crystal & space group & theory & result \\
\hline
Ti4InO2S & P-6m2 & r2SCAN meta-GGA & cell volume (Z = 1) 107.4 Å³ \\
Sn$_{2}$MnO$_{6}$ & Pbcn, #60 & r2SCAN+U & cell volume 392.8 Å³; number of atoms in the cell 36 \\
PbPt$_{6}$Cr & P4/mmm, #123 & revTPSS & cell volume (Z = 1) 125.0 Å³ \\
Zn$_{2}$Cd$_{3}$STe$_{4}$ & Cm, #8 & r2SCAN meta-GGA & cell volume (20 atoms) 605.9 Å³ \\